First-principles data

Calculations on a Se vacancy in cristobalite-like germanium diselenide (I-42d) (in the growth that favours it most) with r2SCAN+rVV10 with HSE06 band edges yield a formation energy (E_F = E_g/2) of 1.06 eV.
With HSE06, we obtain for La3NbO7 (Cmcm) a calculated min. direct gap of 4.60 eV, a crystallographic density D_x of 6.30 g/cm³ and a signed distance to the hull of all other phases (positive above) of 6 meV per atom.